carbon disulfide (CS₂) in P4₂/mnm was studied in PET-MAD-S 1.6+D3(BJ) (machine-learned potential), where its unit cell volume (Z = 2) equals 159.5 Å³.
Within DFT-LDA, ZrRuNiAl in F-43m is found to have a unit cell volume (16 atoms) of 228.8 Å³ and a volume per atom of 14.30 Å³.
Within DFT (r2SCAN), Sr₂Pd₂Zn in C2/c is found to have a unit cell volume (20 atoms) of 480.1 Å³.
tetragonal LaC2 in I4/mmm was studied in DFT (PBE), where its unit cell volume equals 102.9 Å³ and its number of formula units Z equals 2.
Within r2SCAN+rVV10, delafossite copper gallium oxide in R3̄m is found to have a unit cell volume (hexagonal axes, Z = 3) of 129.5 Å³.
Within MACE-MPA-0 (machine-learned potential), HfPtGa2 in Cmcm is found to have a unit cell volume (16 atoms) of 269.0 Å³ and a volume per atom of 16.81 Å³.
CdBrCl in Pnma was studied in r2SCAN+D4, where its unit cell volume (Z = 4) equals 320.4 Å³ and its volume per atom equals 26.70 Å³.
WN in P63mc was studied in PET-OMAD-S (machine-learned potential), where its unit cell volume equals 45.97 Å³ and its number of formula units Z equals 2.
Within PET-OMat-S (machine-learned potential), Ti₅V₇ in P3̄m1 is found to have a unit cell volume (Z = 1) of 182.6 Å³.
orthorhombic SiP in Cmc21 was studied in RPBE (remark: it relaxed far from the starting structure), where its unit cell volume (48 atoms) equals 1354 Å³.
Within BEEF-vdW, Ti₂TaGe₂ in P4/mbm is found to have a unit cell volume of 162.4 Å³, a number of formula units Z of 2 and a volume per atom of 16.24 Å³.
Within DFT (PBEsol), GeZrCSn in Pmm2 is found to have a unit cell volume of 82.03 Å³ and a number of formula units Z of 1.
Within rev-vdW-DF2, antimony telluride (Sb₂Te₃) in C2/m is found to have a unit cell volume of 647.2 Å³, a number of formula units Z of 4 and a volume per atom of 32.36 Å³.
BaCuTe₂ in P2₁/c was studied in DFT (r2SCAN), where its unit cell volume equals 487.0 Å³, its number of atoms in the cell equals 16 and its volume per atom equals 30.44 Å³.
Within PET-OMat-S+D3(BJ) (machine-learned potential), 3R-indium monoselenide is found to have a unit cell volume (hexagonal axes, 12 atoms) of 351.6 Å³.
HfZr₂SiO₈ in C2/m was studied in DFT (r2SCAN), where its unit cell volume equals 273.0 Å³ and its number of formula units Z equals 2.